{"compound": "Er5S7", "space_group": "No. 12", "method": "r2SCAN", "C44 [GPa]": 28.4, "C55 [GPa]": 44.2, "C66 [GPa]": 62.8, "C15 [GPa]": -6.8, "C25 [GPa]": -2.3, "C35 [GPa]": 1.4}
{"compound": "Ba2K3NpO6", "space_group": "No. 12", "method": "r2SCAN", "magnetic moment [μ_B/atom]": 0.2}
{"compound": "kotulskite (PdTe)", "space_group": "No. 194", "system": "point defect Se_{Pd}, 1-in-16 replacement", "method": "r2SCAN", "density of states N(E) averaged over approximately EF ± 0.4 eV [states/eV per atom]": 0.521}
{"compound": "Fddd TiSi2(001) on I-42m Ag2BaGeS4(110)", "method": "r2SCAN+rVV10", "closest atomic contact across the interface [Å]": 2.47, "dipole potential step across the interface [eV]": -0.09}
{"compound": "F4InK", "space_group": "No. 62", "method": "r2SCAN", "F 2p PDOS per atom integrated over occupied states": 5.7, "occupied F 2p band center relative to the valence band maximum [eV]": -1.13}
{"compound": "Sb2Zn", "space_group": "No. 14", "system": "(210) facet", "method": "r2SCAN+rVV10", "surface energy per unit area [J/m^2]": 0.5}
{"compound": "In2Se2S", "space_group": "I41md", "method": "r2SCAN", "B0 [GPa]": 19}
{"compound": "AgC4F2N4P", "space_group": "No. 57", "method": "r2SCAN", "mean atomic volume [Å³ per atom]": 18}
{"compound": "BaO6PtRu", "space_group": "No. 162", "method": "r2SCAN", "density of states N(E) averaged over approximately EF ± 0.4 eV [states/eV per atom]": 0.601, "energy relative to the P312 ordering [meV/atom]": 36.65}
{"compound": "amorphous Si72Al28 oxynitride with 51% N", "method": "r2SCAN+rVV10", "remark": "a learned potential made the glass", "constant-volume specific heat (harmonic approximation, 100 K) [J/g·K]": 0.197, "constant-volume specific heat (harmonic approximation, 150 K) [J/g·K]": 0.355, "constant-volume specific heat (harmonic approximation, 200 K) [J/g·K]": 0.497, "constant-volume specific heat (harmonic approximation, 250 K) [J/g·K]": 0.620, "constant-volume specific heat (harmonic approximation, 300 K) [J/g·K]": 0.722, "constant-volume specific heat (harmonic approximation, 400 K) [J/g·K]": 0.873}
{"compound": "Al2CCoTa3", "space_group": "No. 227", "method": "r2SCAN", "C11 [GPa]": 449, "C12 [GPa]": 119, "C44 [GPa]": 171}
{"compound": "YNi", "space_group": "Cmcm", "method": "r2SCAN", "imaginary part of the interband dielectric function at 3 eV": 11, "imaginary part of the interband dielectric function at 5 eV": 5.0}